Compound, Symmetry, Theory, Result
MgInSn4, C2/m, r2SCAN, ρ × λ (worst axis) 13.2 ×10⁻¹⁶ Ω m²
MoPd5Ag2, I4/mmm, r2SCAN, ρ × λ (worst axis) 23.1 ×10⁻¹⁶ Ω m²
Y2Mn5B4, Fmmm, r2SCAN, ρ × λ (worst axis) 31.7 ×10⁻¹⁶ Ω m²; spin polarisation of the current 15 %
La2Ir3Al9, C2/c, r2SCAN, ρ × λ (worst axis) 48.5 ×10⁻¹⁶ Ω m²
MgHfZn6, Amm2, r2SCAN, ρ × λ (worst axis) 19.8 ×10⁻¹⁶ Ω m²
Ba2CaPd2, Immm, r2SCAN, ρ × λ (worst axis) 37.7 ×10⁻¹⁶ Ω m²
LaMgIn2, P4/mmm, r2SCAN, ρ × λ (worst axis) 19.7 ×10⁻¹⁶ Ω m²
Ta4SnB3, P63/mmc, r2SCAN, ρ × λ (worst axis) 31.3 ×10⁻¹⁶ Ω m²
TaPd7Pt4, P-1, r2SCAN, ρ × λ (worst axis) 15.4 ×10⁻¹⁶ Ω m²
Ca2Cu3In, Fmmm, r2SCAN, ρ × λ (worst axis) 16.3 ×10⁻¹⁶ Ω m²
Zr4In3Al, P4/mmm, r2SCAN, ρ × λ (worst axis) 42.7 ×10⁻¹⁶ Ω m²
YPd14Sb, P4/mmm, r2SCAN, ρ × λ (worst axis) 15.7 ×10⁻¹⁶ Ω m²
Sc2ZrSnC, P4/mmm, r2SCAN, ρ × λ (worst axis) 18.0 ×10⁻¹⁶ Ω m²
Ba2Mg3In4, Cmce, r2SCAN, ρ × λ (worst axis) 30.8 ×10⁻¹⁶ Ω m²
LaRu2SnP, P4/nmm, r2SCAN, ρ × λ (worst axis) 24.6 ×10⁻¹⁶ Ω m²
Y5PtAg2, Pbam, r2SCAN, ρ × λ (worst axis) 49.1 ×10⁻¹⁶ Ω m²
Sc2CoSn2, Ibam, r2SCAN, ρ × λ (worst axis) 48.0 ×10⁻¹⁶ Ω m²
U2Ru3Be, R-3m, r2SCAN, ρ × λ (worst axis) 18.6 ×10⁻¹⁶ Ω m²; spin polarisation of the current 3 %
Zr2TiRh2In3, Amm2, r2SCAN, ρ × λ (worst axis) 42.7 ×10⁻¹⁶ Ω m²
MgAu2Zn3, Immm, r2SCAN, ρ × λ (worst axis) 13.7 ×10⁻¹⁶ Ω m²
Hf5MnCo4, P4/mmm, r2SCAN, ρ × λ (worst axis) 19.8 ×10⁻¹⁶ Ω m²; spin polarisation of the current 51 %
Y2PtAs2, P63mc, r2SCAN, ρ × λ (worst axis) 70.8 ×10⁻¹⁶ Ω m²
V6Au2CN, P4/mmm, r2SCAN, ρ × λ (worst axis) 39.0 ×10⁻¹⁶ Ω m²
ε-Cu3Sb, Pmmn, r2SCAN, ρ × λ (worst axis) 19.1 ×10⁻¹⁶ Ω m²
Co3NiSi4, R3, r2SCAN, ρ × λ (worst axis) 25.1 ×10⁻¹⁶ Ω m²
BaAu10Sb, Pmmm, r2SCAN, ρ × λ (worst axis) 25.2 ×10⁻¹⁶ Ω m²
CeEuNi2Sn4, Amm2, r2SCAN, ρ × λ (worst axis) 29.7 ×10⁻¹⁶ Ω m²
Mg2Pd5ZnB2, P4/mbm, r2SCAN, ρ × λ (worst axis) 19.6 ×10⁻¹⁶ Ω m²
Ti2GaGe, P21/m, r2SCAN, ρ × λ (worst axis) 28.7 ×10⁻¹⁶ Ω m²
Nb2MoIn, P4/mmm, r2SCAN, ρ × λ (worst axis) 17.2 ×10⁻¹⁶ Ω m²
ScPd7P2, I4/mmm, r2SCAN, ρ × λ (worst axis) 26.0 ×10⁻¹⁶ Ω m²
Ir2FeGa, I4/mmm, r2SCAN, ρ × λ (worst axis) 19.3 ×10⁻¹⁶ Ω m²; spin polarisation of the current 80 %